Computed values

According to r²SCAN, the (11-20) surface of LaAu2AgAl2 [P-3m1] (11.0 Å thick) has a DOS within ~0.2 eV of EF of 0.465 states/eV per atom.
According to r²SCAN, 3R-AgRhO2 has a gravimetric heat capacity (T = 300 K) of 0.320 kJ/(kg K).
According to r2SCAN+U, Cu2NiO4 [C2/c] has a mean phonon frequency ⟨ω⟩ for Cu atoms of 283 1/cm, a mean phonon frequency ⟨ω⟩ for Ni atoms of 179 1/cm and a mean phonon frequency ⟨ω⟩ for O atoms of 470 1/cm.
At the r2SCAN+rVV10 level, glassy Al0.5Si0.24Zr0.14Hf0.12OxNy (N/(N+O) = 0.09) (remark: a learned potential made the glass) shows a harmonic lattice specific heat CV at 500 K of 0.688 kJ/(kg K) and a harmonic lattice specific heat CV at 600 K of 0.723 kJ/(kg K).
According to r2SCAN with HSE06 band edges, an O-on-F antisite defect in Ag2PO3F [C2/c] (at the allowed chemical potentials that minimize its formation energy) (remark: further charges may be stable) has a formation energy for EF in the middle of the band gap of 0.51 eV.
According to r2SCAN and r2SCAN+rVV10, SeS2 [C2] has a largest component of the Pockels tensor of 5.04 pm/V, a max. electro-optic FOM (n³r) of 49.5 pm/V and a maximum n³r/ε with ε along the applied field of 10.1 pm/V.
According to r²SCAN, NaYP2S6 [P-1] has a 1D RMS atomic displacement (Y, 0 K) of 4.4 pm and a 1D RMS atomic displacement (Y, 300 K) of 10.9 pm.
According to r²SCAN, Ba3Ca2 [Cmcm] has a ΔHf of -0.02 eV/atom.
According to r²SCAN, SmPtGe2 [Immm] has an average Bader charge of Sm of 1.60 e, an average Bader charge of Pt of -1.30 e and an average Bader charge of Ge of -0.15 e.
At the dielectric-dependent PBE0 level, amorphous Al0.7Y0.3O1.09N0.27 on GaN (remark: a learned potential made the glass) shows a calculated band-gap energy of the gate insulator of 5.263 eV.
According to GGA-PBEsol, Ga2CS [I-42d] (-3.6% biaxial (100) strain at constant perpendicular cell length) (remark: without LO-TO splitting) has a highest optical phonon frequency at Γ of 755 1/cm.
At the r²SCAN level, YMgAg [P-62m] shows a pressure dependence ∂νi/∂P of the highest-frequency vibration of 6.8 cm-1/GPa, a mode Grüneisen parameter of the highest-frequency phonon of 1.65, a minimum Grüneisen coefficient of vibrational modes with wavenumbers of at least 50 cm-1 of 1.1 and a B of 62 GPa.
At the r²SCAN level, MgBe2F6 [C2/c] shows a ΔHf of -3.60 eV/atom.
At the HSE level, the (11-20) surface of TiS [P63/mmc] (11.2 Å film) shows a DOS within ~0.2 eV of EF of 0.427 states/eV per atom.
At the r²SCAN level, NiPd6Ag [P4/mmm] shows a calculated band gap of 0.00 eV.
At the GGA-PBEsol level, CdAgCu [I4mm] shows a lowest optical phonon frequency at Γ (imaginary shown as negative) of 120.4 1/cm, a basal-plane resistivity due to electron-phonon scattering at 300 K of 4.310 μΩ-cm, a phonon-induced electrical resistivity in the c direction at 300 K of 5.393 μΩ-cm, a λe-ph of 0.291 and an electronic mean free path ℓ at 300 K of 18.56 nm.
At the r2SCAN+rVV10 level, Sr2SnSe4 [Ama2] shows a formation energy relative to the convex hull of 13 meV atom⁻¹, a cohesive energy per atom of 4.14 eV/atom, a density of 4.81 g/cm^3 and a DFT+SOC formation energy of -1.539 eV/atom.
According to GGA-PBEsol, ScTiAu2 [Pmm2] ((3,3) superlattice) has a ΔHf of -0.61 eV/atom.
At the r²SCAN level, the (011) surface of Ti3Ta3Si4 [Amm2] (terminated by Ta over Si and Ta) shows a vacuum work function of 3.60 eV.
According to r²SCAN, a neutral missing Y atom (12-fold site) in Y6RuGa2 [P31m] (27-atom supercell) has an average outward displacement of the defect's nearest neighbors of -0.051 Å and a maximum host-atom displacement of 0.749 Å.
According to r²SCAN, TiGa3 [Pm-3m] has a titanium 3d density of states at the Fermi energy per eV per titanium atom of 1.21, a gallium 4s density of states at the Fermi energy per eV per gallium atom of 0.12 and a gallium 4p density of states at the Fermi energy per eV per gallium atom of 0.20.
According to r²SCAN, CrNb2CN2 [P-3m1] has a mean atomic volume of 10.4 Å³/atom.
At the r2SCAN+SOC level, mobile holes (h⁺) in swedenborgite (NaBe4SbO7) shows a thermopower at 900 K for a doping level of 1e+18 cm⁻³ of 854 uV/K, a thermopower at 900 K for a doping level of 1e+19 cm⁻³ of 656 uV/K, a thermopower at 900 K for a doping level of 1e+20 cm⁻³ of 457 uV/K and a thermopower at 900 K for a doping level of 1e+21 cm⁻³ of 259 uV/K.
At the r2SCAN+rVV10 level, Fm-3m Au(100) on Fd-3m Ge(100) shows a shortest film–substrate distance of 2.52 Å and an interfacial dipole energy of 0.53 eV.
At the r2SCAN+D3(BJ) level, C6H4BCl3N2Se [C2/m] (pressure: 4.5 GPa) (remark: doubtful) shows a direction-averaged hole mass mh (harmonic mean) of 1.747 mₑ.
According to r²SCAN, TaCrB3 [Cmcm] has a mean atomic volume of 9.0 Å³/atom.
At the r2SCAN+rVV10 level, glassy Ge29Sb7Te64 (remark: a learned potential made the glass; its conductivities tend to be high) shows a glass-limit thermal conductivity at 300 K from Cahill's formula of 0.25 W/(m K), a Cahill-Pohl minimum thermal conductivity at high temperature of 0.25 W/(m K), a compressional wave velocity of 2.27 km/s and a transverse sound speed cT of 1.22 km/s.
According to PET-MAD-S 1.6+D3(BJ) (machine-learned potential), CdHg2Te3 [Cmc21] has a ΔHf of -0.30 eV/atom.
At the r2SCAN and r2SCAN+rVV10 level, NaLuCl4 [Pbcn] shows a highest polar longitudinal optical phonon frequency of 305 1/cm.
At the r²SCAN level, Zr2Co3Cu4 [Fmmm] shows an ωp of 3.36 eV, a r.m.s. Fermi speed of 3.18 ×10⁵ m/s, a ρ0 × λ of 15.2 ×10⁻¹⁶ Ω m², a lowest free-carrier plasma energy of 3.14 eV, a Drude plasma energy (maximum over directions) of 3.55 eV and a best-axis ρλ of 14.1 ×10⁻¹⁶ Ω m².
At the r²SCAN level, Sc3Ni2Ga9 [Immm] shows an optical dielectric constant (real part, 633 nm) of 5.2 and an imaginary dielectric function ε2(633 nm) of 27.
According to GGA-PBEsol, TaRhCoCu [F-43m] has an incompressibility of 246 GPa.